Simulation summary

r2SCAN meta-GGA gives Ba5In5Si in P-6m2 an energy above hull of 86 meV/atom, a cohesive energy of 2.95 eV/atom, a states at Fermi level of 0.38 per eV per atom, an unenhanced Sommerfeld coefficient of 9.9 mJ/(mol K²) and a density of 5.50 g/cm³.
r2SCAN meta-GGA gives Ba3Cu2Pt7 in R-3m, No. 166 an energy above hull of 9 meV/atom, a cohesive energy of 5.18 eV/atom, a states at Fermi level of 0.38 per eV per atom, an unenhanced Sommerfeld coefficient of 10.8 mJ/(mol K²), a density of 13.39 g/cm³ and a formation energy with spin-orbit coupling of -0.667 eV/atom.
r2SCAN meta-GGA predicts that InNi2Ta in Fm-3m, No. 225 has an energy above hull of 75 meV/atom, a cohesive energy of 5.11 eV/atom, a states at Fermi level of 0.50 per eV per atom, an unenhanced Sommerfeld coefficient of 4.68 mJ/(mol K²), a density of 11.94 g/cm³ and a formation energy with spin-orbit coupling of -0.196 eV/atom.
r2SCAN meta-GGA gives BMn2Pt6 in Fm-3m, No. 225 an energy above hull of 0.0 meV/atom, a cohesive energy of 5.73 eV/atom, a states at Fermi level of 0.41 per eV per atom, an unenhanced Sommerfeld coefficient of 8.73 mJ/(mol K²), a density of 16.35 g/cm³ and a formation energy with spin-orbit coupling of -0.500 eV/atom.
r2SCAN meta-GGA gives MgMn10N8 in C2/m, No. 12 an energy above hull of 66 meV/atom, a cohesive energy of 4.38 eV/atom, a states at Fermi level of 0.35 per eV per atom, an unenhanced Sommerfeld coefficient of 15.6 mJ/(mol K²) and a density of 5.81 g/cm³.
r2SCAN meta-GGA predicts that AgAuPd2 in R3m, No. 160 has an energy above hull of 55 meV/atom, a cohesive energy of 3.67 eV/atom, a states at Fermi level of 0.70 per eV per atom, an unenhanced Sommerfeld coefficient of 6.60 mJ/(mol K²), a density of 13.35 g/cm³ and a formation energy with spin-orbit coupling of -0.054 eV/atom.
r2SCAN meta-GGA predicts that NiZnZr4 in I422, No. 97 has an energy above hull of 41 meV/atom, a cohesive energy of 5.03 eV/atom, a states at Fermi level of 1.14 per eV per atom, an unenhanced Sommerfeld coefficient of 16.14 mJ/(mol K²) and a density of 7.08 g/cm³.
r2SCAN meta-GGA gives PdTi2Zn2 in Cmmm, No. 65 an energy above hull of 74 meV/atom, a cohesive energy of 3.63 eV/atom, a states at Fermi level of 0.61 per eV per atom, an unenhanced Sommerfeld coefficient of 7.25 mJ/(mol K²) and a density of 7.29 g/cm³.
r2SCAN meta-GGA predicts that Hf4MnRu3 in P4/mmm, No. 123 has an energy above hull of 37 meV/atom, a cohesive energy of 6.59 eV/atom, a states at Fermi level of 0.42 per eV per atom, an unenhanced Sommerfeld coefficient of 7.92 mJ/(mol K²), a density of 13.45 g/cm³ and a formation energy with spin-orbit coupling of -0.657 eV/atom.
r2SCAN meta-GGA predicts that TiNbMo in Fmm2 has an energy above hull of 70 meV/atom, a cohesive energy of 5.61 eV/atom, a states at Fermi level of 1.19 per eV per atom, an unenhanced Sommerfeld coefficient of 8.37 mJ/(mol K²) and a density of 7.83 g/cm³.
r2SCAN+U gives Cu3Fe(PO4)4 in Pm an energy above hull of 130 meV/atom, a states at Fermi level of 0.15 per eV per atom, an unenhanced Sommerfeld coefficient of 8.4 mJ/(mol K²) and a density of 3.50 g/cm³.
r2SCAN meta-GGA predicts that Pt2YZn in Pnma, No. 62 has an energy above hull of 60 meV/atom, a cohesive energy of 5.23 eV/atom, a states at Fermi level of 0.46 per eV per atom, an unenhanced Sommerfeld coefficient of 4.36 mJ/(mol K²), a density of 12.58 g/cm³ and a formation energy with spin-orbit coupling of -0.962 eV/atom.
r2SCAN meta-GGA gives NbPd4Zr5 in P4/mmm, No. 123 an energy above hull of 89 meV/atom, a cohesive energy of 5.60 eV/atom, a states at Fermi level of 0.96 per eV per atom, an unenhanced Sommerfeld coefficient of 22.7 mJ/(mol K²) and a density of 8.55 g/cm³.
r2SCAN meta-GGA predicts that Hf3InN in Cmcm, No. 63 has an energy above hull of 0.0 meV/atom, a cohesive energy of 6.22 eV/atom, a states at Fermi level of 0.41 per eV per atom, an unenhanced Sommerfeld coefficient of 4.85 mJ/(mol K²), a density of 12.47 g/cm³ and a formation energy with spin-orbit coupling of -0.965 eV/atom.
r2SCAN meta-GGA gives PrPtSn in Pnma (remark: 4f levels left out) an energy above hull of 0.0 meV/atom, a states at Fermi level of 0.52 per eV per atom, an unenhanced Sommerfeld coefficient of 3.69 mJ/(mol K²), a density of 10.68 g/cm³ and a formation energy with spin-orbit coupling of -1.105 eV/atom.
r2SCAN meta-GGA gives AlAu3Ba2 in Pmm2, No. 25 an energy above hull of 43 meV/atom, a cohesive energy of 3.70 eV/atom, a states at Fermi level of 0.58 per eV per atom, an unenhanced Sommerfeld coefficient of 8.22 mJ/(mol K²), a density of 8.68 g/cm³ and a formation energy with spin-orbit coupling of -0.716 eV/atom.